| Crystal | Symmetry | Functional | Distance to the next valence band of its spin [eV] |
|---|---|---|---|
| Ba4CuIr2O9 | P1 | r2SCAN | 0.00 |
| Ba₂ZnAmO₆ | Fm3̄m, cubic | r2SCAN | 0.01 |
| K3NpCl6 | R-3 | r2SCAN+rVV10 | 0.11 |
| Ca₂CoO₄ | P2₁/c, monoclinic | r2SCAN+U | 0.00 |